Calculated properties

Calculations on a germanium antisite on the arsenic site in chalcopyrite As₂GeMg with hybrid DFT (HSE06) yield a zero phonon line (electron capture at charge 0) of 0.83 eV, a relaxation energy (electron capture at charge 0) of 0.23 eV, a mean phonon energy (electron capture at charge 0) of 28 meV, a lower bound on the Huang Rhys factor (electron capture at charge 0) of 8.3, a classical barrier to nonradiative capture (electron capture at charge 0) of 0.39 eV and an emission peak if radiative (electron capture at charge 0) of 0.60 eV. With r²SCAN + spin-orbit coupling, we obtain for holes in Ga₃Ge₂O₁₄SbSr₃ in P321 (remark: The holes are so heavy that they may hop rather than move in bands, which the calculation assumes) a Seebeck coefficient at 900 K (doping 1e+18 per cm³) of 846 μV/K, a Seebeck coefficient at 900 K (doping 1e+19 per cm³) of 648 μV/K, a Seebeck coefficient at 900 K (doping 1e+20 per cm³) of 449 μV/K and a Seebeck coefficient at 900 K (doping 1e+21 per cm³) of 249 μV/K. With DFT (r2SCAN), we obtain for AsOY₂ in R3̄m a unscreened plasma energy of free electrons of 4.20 eV, a least unscreened plasma energy over polarisations of 3.73 eV, a lowest plasmon of 1.54 eV, an interband onset of 0.76 eV, a width of clear window above plasmon of 0.03 eV and a sunlight absorbed by an opaque piece of 57 %. Calculations on the arsenic–carbon complex (As_B–C_As) in cubic AsB with hybrid DFT (HSE06) (remark: As_B–C_As can rearrange into a lower defect; shallow levels aren't counted) yield a lowest stable charge of -1 e. With DFT (r2SCAN), we obtain for Ag₇Al₂Mg₂ in Imm2 an electrons per atom (filled shells, Ag 4d) of 9.8, a band centre from the Fermi level (filled shells, Ag 4d) of -5.39 eV, an electrons per atom (filled shells, Al 3p) of 2.9 and a band centre from the Fermi level (filled shells, Al 3p) of -3.37 eV. With r²SCAN+rVV10, we obtain for the (2-1-11) surface of CsSbP2S6 in P3 (remark: perhaps lowered by a distortion) a surface energy of 0.26 J/m2. Calculations on NbO₄Sm in C2/c with DFT (r2SCAN) yield a field gradient Vzz (Nb) of -10.3 ×10²¹ V/m², a field gradient's asymmetry (Nb) of 0.37, a quadrupole coupling size (Nb) of 79.7 MHz and a highest NQR line (Nb) of 13.1 MHz. Calculations on GaInSe₂Te₂Zn in P1 with r²SCAN+rVV10 yield a nearest neighbours (Ga–Se) of 2.43 Å, a nearest neighbours (Zn–Se) of 2.46 Å, a nearest neighbours (In–Se) of 2.61 Å and a nearest neighbours (Ga–Te) of 2.62 Å. Calculations on BiCl₆MnRb in P3̄1c with r²SCAN+U+rVV10 shifted to the HSE06 gap yield an onset of direct absorption at 1 per μm of 4.80 eV, a calculated onset above band gap of 0.03 eV, an onset of direct absorption at 10 per μm of 5.04 eV, a direct absorption at 589 nm of 0.00 per μm and an efficiency of an ideal solar cell 0.5 μm thick by direct absorption of 0.0 %. Calculations on a fluorine-for-tellurium substitution in BaTe in P6₃/mmc (in the growth environment that most promotes this defect) with r²SCAN+rVV10 with HSE06 band edges yield a formation energy with Fermi level at valence band top (charge +1) of -0.51 eV and a formation energy with Fermi level at valence band top (charge 0) of 1.44 eV. Calculations on Ca₂O₅Te in P2₁/c with DFT (r2SCAN) yield an energy above hull of 2 meV/atom, a cohesive energy of 4.96 eV/atom, a density of 4.55 g/cm³ and a formation energy with spin-orbit coupling of -2.368 eV/atom. Calculations on AuMgZn₂ in I4̄m2 with DFT (r2SCAN) yield an elastic Debye temperature of 226.4 K. With r²SCAN+rVV10, we obtain for amorphous In₁₁Si₂₁Te₆₈ (remark: a learned potential made the glass) a harmonic heat capacity (500 K) of 0.232 J/(g K) and a harmonic heat capacity (600 K) of 0.233 J/(g K). With DFT (r2SCAN), we obtain for CoLa₈Zn₂ in C2/m a net moment of 0.00 μB/atom. Calculations on RbMnF₄·H₂O in C2/c with r²SCAN+U yield a shear modulus of 13 GPa and a Young's modulus of 33 GPa. With DFT (r2SCAN), we obtain for AuO₆SbTe in P3̄1c a colour CIELAB (L*) of 44, a colour CIELAB (a*) of -2, a colour CIELAB (b*) of 8 and a colour CIELAB (C*) of 8. Calculations on FePa₂S₆ in P2₁/c with r²SCAN shifted to the HSE06 gap yield a refractive index at long wavelengths of 3.64, an electronic permittivity of 13.2, a refractive index at 589 nm of 3.69, a birefringence at long wavelengths of 0.264, a birefringence at 589 nm of 0.510 and an onset of direct absorption at 1 per μm of 1.33 eV. Calculations on the (010) surface of FeRh6B3 in Cmc21 with DFT (r2SCAN) yield a surface energy of 2.25 J/m2. Calculations on CoCrIr₆ in P4/mmm with DFT (r2SCAN) yield a unscreened plasma energy of free electrons of 6.62 eV, a least unscreened plasma energy over polarisations of 6.44 eV, a plasmonic quality −ε1/ε2 at 633 nm of 0.26, a sunlight absorbed by an opaque piece of 27 %, a daylight through a 10 nm film of 10 % and a width of hyperbolic range of 0.00 eV. With Boltzmann equation in the hybrid HSE06, with La's mass set to 45, we obtain for pyrochlore La2Hf2O7 in Fd-3m (temperature: 300, grain: 20, mass of: La, mass: 45.0) a mean lattice thermal conductivity at 300 K by the Boltzmann equation in HSE06, with one element's mass changed of 3.04 W/(m K), a lattice thermal conductivity in its best direction at 300 K by the Boltzmann equation in HSE06, with one element's mass changed of 3.04 W/(m K), a lattice thermal conductivity in its worst direction at 300 K by the Boltzmann equation in HSE06, with one element's mass changed of 3.04 W/(m K), a ratio of the best direction's lattice thermal conductivity to the worst's at 300 K by the Boltzmann equation in HSE06, with one element's mass changed of 1.00, a mean lattice thermal conductivity with one isotope of each element at 300 K by the Boltzmann equation in HSE06, with one element's mass changed of 3.04 W/(m K) and a mean width of the phonons, as a share of their frequency, at 300 K by the Boltzmann equation in HSE06, with one element's mass changed of 5.22 %. Calculations on Bi₂RhSc in P4/nmm with DFT (r2SCAN) yield a calculated band gap of 0.00 eV. Calculations on the MgBr₂/HfS₂ vdW heterojunction with r²SCAN+rVV10 with HSE06 band edges (remark: this method failed a lab check: barrier for holes) yield a hole barrier from the lower sheet into the upper of 1.15 eV. With DFT (r2SCAN), we obtain for InO₃Pr perovskite a bulk modulus of 162 GPa. With AMSET without the carriers' screening of phonons (r²SCAN's bands fitted to HSE06's, with spin-orbit coupling), we obtain for tetragonal O₄PbW (temperature: 900, bands: hse06, carriers: electrons, doping: 19) a mobility of electrons at 900 K by AMSET of 1 cm²/(V s), a mobility of electrons at 900 K by AMSET along the second-best axis of 2 cm²/(V s), a share of polar phonons in the pure crystal's scattering of electrons at 900 K of 100 %, a rate at which polar phonons scatter electrons in the pure crystal at 900 K of 1033.7 per ps, a mobility with 10¹⁹ electrons per cm³ at 900 K by AMSET of 1 cm²/(V s) and a conductivity with 10¹⁹ electrons per cm³ at 900 K by AMSET of 2 S/cm. Calculations on ordered Ga₀.₅Al₀.₅As₀.₅Sb₀.₅ in P3m1 with PET-OMAD-S (machine-learned potential) yield a bulk modulus of 55 GPa. Calculations on Al₃As₅In₃Sb in P3m1 with PET-MAD-S 1.6 (machine-learned potential) yield an energy of formation of -0.41 eV/atom. With DFT (r2SCAN), we obtain for NiSb2 on ZnTe(001) an interface energy of 0.92 J/m². With DFT (r2SCAN), we obtain for chalcopyrite CuGaSe2 in I-42d (+3.6% shear strain between [110] and [001]) an energy relative to the unstrained cell of 3.923 meV/atom and a shear stress of 1.589 GPa. With r²SCAN+rVV10, we obtain for cubic CdS (100) on a tetragonal InGaP₂ (001) [zincblende (100)] substrate, lattice match 4 (remark: not checked against measurements) a valence offset (film less substrate) of -0.65 eV and a conduction offset (film less substrate) of -0.52 eV. With hybrid DFT (HSE06), we obtain for ordered BeCdS₀.₅Te₁.₅ in Pmm2 (at the lattice parameters of Be₂Hg₂STe₃) a calculated smallest direct gap of 1.911 eV. With DFT (r2SCAN), we obtain for NbMnFe4 in F-43m a permittivity at 633 nm (ε1) of -0.73 and a permittivity at 633 nm (ε2) of 34. With r²SCAN+rVV10, we obtain for Ba₃PPt in P2₁/c a field gradient Vzz (P) of 1.13 ×10²¹ V/m² and a field gradient's asymmetry (P) of 0.71.